Calculated properties

[r²SCAN+rVV10 with HSE06 band edges] body-centered cubic Ta(100)/cubic BaTe(100) interface (remark: this method failed a lab check: a barrier's change between two metals on one substrate): Φ_Bn = 0.116 eV, Φ_Bp = 1.93 eV
[r²SCAN with HSE06 band edges] ScRh–AlAs(110) interface (remark: this method failed its lab check): Φ_Bn = 0.67 eV, Φ_Bp = 1.33 eV
[r²SCAN with HSE06 band edges] La₃In–GaAs(110) interface (remark: this method failed its lab check): Φ_Bn = 0.61 eV, Φ_Bp = 0.61 eV
[r²SCAN+rVV10 with HSE06 band edges] Ru(0001) bonded to zircon-structured ZrSiO₄(101): Φ_Bn = 2.97 eV
[r²SCAN with hybrid band edges] amorphous Si0.7Y0.3O1.85 on InGaAs2 (remark: a learned potential made the glass; this method failed its lab check): electron injection barrier = 3.739 eV, hole injection barrier = 3.553 eV
[r²SCAN+rVV10 with HSE06 band edges] Cr(100)–1L WSi₂N₄ interface (remark: this method failed a lab check: a barrier's change between two contacts, against spectra): Φ_Bn = 0.30 eV, Φ_Bp = 2.394 eV
[r²SCAN with HSE06 band edges] PtCoO₂–c-BN(001) interface (remark: this method failed its lab check): Φ_Bn = 4.27 eV, Φ_Bp = 1.51 eV
[r²SCAN+rVV10 with HSE06 band edges] Fm-3m Ag(110) on C2/c SrGa4O7(110) (remark: this method failed a lab check: a barrier's change between two metals on one substrate): Φ_Bn = 1.22 eV, Φ_Bp = 3.16 eV